{"compound": "LaSrCl5", "space_group": "C2/c, #15", "system": "(100)-oriented surface", "method": "DFT-r2SCAN", "γ_surf [J/m²]": 0.21}
{"compound": "Ba2HfSe2S2", "space_group": "I4/mmm", "system": "F on S's site, in the growth that favours it most", "method": "r2SCAN+rVV10 with HSE06 band edges", "energy of formation for net charge +1 with the electron chemical potential at the VBM [eV]": -1.20, "energy of formation for net charge 0 with the electron chemical potential at the VBM [eV]": 0.20}
{"compound": "I-WCu2S4", "method": "r2SCAN+D4", "ρ_calc [g/cc]": 4.91, "energy above the lowest-energy combination of other phases [meV/atom]": 29}
{"compound": "Li3Cl2At", "space_group": "Imm2, #44", "system": "under biaxial strain of -2.4% in the (001) plane", "method": "DFT-r2SCAN", "remark": "without LO-TO splitting", "maximum zone-center phonon frequency (no LO-TO splitting) [cm-1]": 387}
{"compound": "Ni2Fe", "space_group": "Cmcm, #63", "method": "DFT-r2SCAN", "reflectivity at 450 nm [%]": 62, "reflectivity at 550 nm [%]": 65, "reflectivity at 633 nm [%]": 66, "reflectivity at 650 nm [%]": 65}
{"compound": "V4Mn3Ni", "space_group": "Pmmm", "method": "DFT-r2SCAN", "bare intraband plasma frequency ħω_p [eV]": 4.40, "minimum principal-axis bare plasma energy ħω_p,min [eV]": 4.05, "energy of the lowest-lying plasmon [eV]": 15.39, "solar absorptance at zero transmittance [%]": 44, "visible transmittance T_vis at a film thickness of 10 nm [%]": 23, "hyperbolic bandwidth [eV]": 0.00}
{"compound": "Cu2GeSe1.467S1.533", "space_group": "Imm2, #44", "system": "chemically disordered alloy", "method": "DFT-HSE06", "calculated VBM–CBM gap [eV]": 0.33}
{"compound": "Al2AgCuTe4", "space_group": "Ama2, #40", "method": "PET-MAD-S 1.6 (machine-learned potential)", "mean atomic volume [Å³/atom]": 29.3}
{"compound": "CdHg2Se2S", "space_group": "Cmc21, #36", "method": "r2SCAN+rVV10", "distance between the nearest cadmium and sulfur atoms [Å]": 2.53, "distance between the nearest mercury and sulfur atoms [Å]": 2.56, "distance between the nearest cadmium and selenium atoms [Å]": 2.64}
{"compound": "ordered Hf0.5Zr0.5S0.25Se1.75", "space_group": "P3m1, #156", "method": "rev-vdW-DF2", "mean atomic volume [Å³/atom]": 24.6}
{"compound": "La2BaO4", "space_group": "Cmcm, #63", "system": "n-type conduction", "method": "HSE06+SOC", "S at carrier concentration 1e+18 cm⁻³ and T = 600 K [μV K⁻¹]": -543, "S at carrier concentration 1e+19 cm⁻³ and T = 600 K [μV K⁻¹]": -346, "S at carrier concentration 1e+20 cm⁻³ and T = 600 K [μV K⁻¹]": -163, "S at carrier concentration 1e+21 cm⁻³ and T = 600 K [μV K⁻¹]": -47}
{"compound": "Rh3PrC", "space_group": "Pm-3m, #221", "method": "r2SCAN+SOC", "remark": "The undoped crystal's own electrons and holes change the coefficient by 10 μV/K or more up to 10²¹ per cm³ at 300 K, up to 10²¹ at 600 K and up to 10²¹ at 900 K, and the second set's often at heavier doping and lower temperature too. Those values, of which some even have their sign reversed, hang on the overlap, and on giving electrons and holes the same relaxation time. r2SCAN can close a real gap. In the DFT code and without spin-orbit coupling, HSE06 gives these bands no gap", "Seebeck coefficient at zero doping and 300 K with 1/τ(E) ∝ DOS(E) [μV K⁻¹]": 8, "Seebeck coefficient at zero doping and 600 K with 1/τ(E) ∝ DOS(E) [μV K⁻¹]": 22, "Seebeck coefficient at zero doping and 900 K with 1/τ(E) ∝ DOS(E) [μV K⁻¹]": 31}
{"compound": "LaTaN2", "space_group": "R-3m", "method": "DFT-r2SCAN", "real relative permittivity (n² − k²) at 633 nm": -12, "absorptive part ε_2 of the complex permittivity for 633 nm light": 9.0}
{"compound": "GaHf2Si", "space_group": "P21/m, #11", "method": "DFT-r2SCAN", "bare intraband plasma frequency ħω_p [eV]": 3.97, "minimum principal-axis bare plasma energy ħω_p,min [eV]": 2.98, "energy of the lowest-lying plasmon [eV]": 17.74, "solar absorptance at zero transmittance [%]": 49, "visible transmittance T_vis at a film thickness of 10 nm [%]": 24, "hyperbolic bandwidth [eV]": 0.00}
{"compound": "beta-Si3N4", "space_group": "P63/m", "system": "Al on Si's site next to Al on Si's site", "method": "DFT-r2SCAN", "complex binding energy (energy released on pairing) for (Al_{Si}–Al_{Si})¹⁻ formed from Al_{Si}¹⁻ + Al_{Si}⁰ [eV]": 0.16, "complex binding energy (energy released on pairing) for (Al_{Si}–Al_{Si})²⁻ formed from Al_{Si}¹⁻ + Al_{Si}¹⁻ [eV]": -0.73}
{"compound": "Mg2AsN3", "space_group": "Cmc21, #36", "system": "point defect As_{N}, Wyckoff site 8b, x = 0.15, y = 0.19, z = 0.41, at equilibrium with the host's decomposition phases", "method": "r2SCAN with HSE06 band edges", "remark": "further charges may be stable", "E_form (E_F at midgap) [eV]": 2.84}
{"compound": "Cd2KCs2Cl7", "space_group": "I4/mmm, #139", "method": "r2SCAN+rVV10 shifted to the HSE06 gap", "E_onset (direct absorption, α = 1/μm) [eV]": 4.51, "calculated absorption onset relative to the band gap [eV]": 0.63, "E_onset (direct absorption, α = 10/μm) [eV]": 6.04, "linear absorption coefficient (direct transitions, 589 nm) [per μm]": 0.00, "ideal solar cell efficiency for a 0.5 μm thick absorber with direct absorption only [%]": 0.0}
{"compound": "Al2Si2O5(OH)4", "space_group": "P1", "expt.": "formation enthalpy -4119 kJ/mol (kaolinite, 298.15 K)", "method": "r2SCAN+rVV10", "enthalpy of formation [eV atom⁻¹]": -2.46}
{"compound": "ScLiO2", "space_group": "I41/amd, #141", "system": "point defect N_{O}, under the most favorable growth conditions for the defect", "method": "r2SCAN with HSE06 band edges", "E_form (E_F at midgap) [eV]": 1.47}
{"compound": "Cu8ZrSc3", "space_group": "P3m1, #156", "method": "DFT-r2SCAN", "reflectivity at 450 nm [%]": 49, "reflectivity at 550 nm [%]": 57, "reflectivity at 633 nm [%]": 56, "reflectivity at 650 nm [%]": 58}
{"compound": "Sr3SiP4", "space_group": "Pnma", "method": "DFT-r2SCAN", "Pugh ratio (K/G)": 1.54, "longitudinal acoustic velocity [km/s]": 5.08, "transverse elastic wave velocity v_t [km/s]": 3.00, "average acoustic velocity [km/s]": 3.32, "Debye temperature θ_D [K]": 340, "glass limit of κ_lat [W/m·K]": 0.73}
{"compound": "SnWO4", "space_group": "Pnna", "system": "(110) surface, ending in O over O, O, W and O, from the bulk band edges", "method": "DFT-r2SCAN", "conduction band minimum below the vacuum level [eV]": 4.40}
{"compound": "Sr2Rb3SbO6", "space_group": "C2/m, #12", "method": "DFT-r2SCAN", "r2SCAN gap without SOC [eV]": 2.90}
{"compound": "BiSbV2O8", "space_group": "P2, #3", "system": "under biaxial strain of +1.5% in the (100) plane", "method": "DFT-PBEsol", "mean atomic volume [Å³/atom]": 16.2}